Compound & Space group & System & Functional & Remark & Result \\
\hline
Sc$_{4}$BiSe$_{3}$ & No. 47 & neutral vacancy on the Se sublattice (site 1 of 2), 32-atom supercell, referenced to the pure elements & r2SCAN+SOC & doubtful: it includes the strain energy of another functional's geometry & formation energy E$_{f}$ 4.30 eV \\
Cr$_{4}$RuIr$_{3}$ & No. 139 & - & r2SCAN & - & Bader partial charge averaged over Cr sites 0.89 e; Bader partial charge averaged over Ru sites -0.51 e; Bader partial charge averaged over Ir sites -1.02 e \\
MnIrPdAl & I-4m2 & 193Ir Mössbauer spectrum & r2SCAN & - & Ir Mössbauer shift δ (w.r.t. Ir metal) 0.02 mm/s \\
BiScMoO$_{6}$ & No. 163 & (10$\bar{1}$2) surface, outermost layer 2 O, subsurface O & r2SCAN & - & isotropic surface stress f (tensile positive) -1.0 N/m \\
La$_{2}$Mo$_{2}$O$_{9}$ & No. 1 & - & r2SCAN & - & modulus of rigidity 35.8 GPa; E 94.1 GPa; Poisson's ratio σ 0.31; density 5.49 g/cc; bulk modulus of elasticity 82.4 GPa; universal elastic anisotropy (A$_{U}$) 0.49 \\
Zr2TaMn & P4mm & - & r2SCAN & - & Im ε$_{inter}$ at ħω = 0.5 eV 87; Im ε$_{inter}$ at ħω = 0.75 eV 54; Im ε$_{inter}$ at ħω = 1 eV 40; Im ε$_{inter}$ at ħω = 1.25 eV 36; Im ε$_{inter}$ at ħω = 1.5 eV 34; Im ε$_{inter}$ at ħω = 2 eV 27 \\
CuZn2GaS4 & I-42m & - & a model fitted to full electron-phonon transport (PBEsol, on bands fitted to HSE06's) & - & highest direction-averaged electron power factor (PF), modelled by a fit to full matrix elements 5.9 μW/(cm K²) \\
Y$_{2}$RuZn & No. 123 & - & r2SCAN & - & Drude plasma frequency 4.98 eV; r.m.s. Fermi speed 5.55 ×10⁵ m/s; product of resistivity and mean free path 11.4 ×10⁻¹⁶ Ω m²; minimum plasma frequency 4.94 eV; largest intraband plasma frequency 5.05 eV; electrical resistivity times electron mean free path (ρ·λ) for transport along the best axis 11.2 ×10⁻¹⁶ Ω m² \\
IrPtIn2 & P4/mmm & - & r2SCAN & - & resistivity–mean free path product along the worst axis 16.3 ×10⁻¹⁶ Ω m² \\
BaMnP$_{2}$O$_{7}$ & No. 2 & - & HSE06 & - & optical dielectric constant 2.79; refractive index (RI) 1.67; birefringence δ 0.025; R (below E$_{g}$) 0.063; electronic polarizability 13.1 Å³ per formula unit \\
Cu2FeSnS4 & I-42m & at 300 K & r2SCAN & - & frequency at which the normalised accumulated lattice thermal conductivity for 100 nm crystallites reaches 50% 51 cm^-1; frequency at which the normalised accumulated lattice thermal conductivity for 100 nm crystallites reaches 90% 102 cm^-1 \\
MgZnO$_{2}$ & No. 33 & temperature: 300, mass of: Mg, mass: 65.4 & Boltzmann equation in r2SCAN, with Mg's mass set to 65.4 & - & orientation-averaged phonon thermal conductivity at 300 K from the Boltzmann transport equation using r²SCAN and a modified mass for one element 42.02 W m⁻¹ K⁻¹; phonon thermal conductivity κ$_{ph}$ in the highest-κ direction at 300 K, from the Boltzmann equation with r2SCAN and a modified mass for one element 44.88 W m⁻¹ K⁻¹; lattice thermal conductivity along the least conductive direction at 300 K (BTE, r2SCAN, one element's atomic mass modified) 40.03 W m⁻¹ K⁻¹; ratio of maximum to minimum directional lattice thermal conductivity at 300 K from the Boltzmann transport equation with r2SCAN and an altered atomic mass for one element 1.12; isotopically pure average lattice thermal conductivity at 300 K (r2SCAN, BTE, one element's mass changed) 47.46 W m⁻¹ K⁻¹; mean relative phonon linewidth at 300 K (BTE, r2SCAN, one element's mass changed) 0.72 % \\
Ge$_{2}$Sb$_{2}$Se$_{5}$ & No. 8 & +1% uniaxial strain parallel to [100] & r2SCAN & doubtful: the cells may differ in a second way, such as a distortion that only some of them made, so their differences needn't come from the stated change & c 9.105 angstrom; density 5.431 g/cc; nearest-neighbor distance averaged over all atoms 2.608 angstrom; minimum first-shell coordination distance d$_{min}$ of Sb 2.627 angstrom; maximum distance from Sb to its first-shell neighbors 3.122 angstrom; mean transverse strain ε$_{trans}$ -0.554 % \\
Ga$_{5}$Sn & No. 71 & - & r2SCAN & - & principal EFG component V$_{zz}$ at the Sn site -11.4 ×10²¹ V/m²; asymmetry parameter of the electric field gradient at Sn 0.80 \\
HfSi2 on Ga2AsP(001) & - & - & r2SCAN & - & interfacial energy σ -0.25 J m⁻² \\
AgRh$_{2}$F$_{11}$ & No. 140 & - & r2SCAN & - & resistivity–mean free path product along the worst axis 130 ×10⁻¹⁶ Ω m²; spin polarization of the current -100 % \\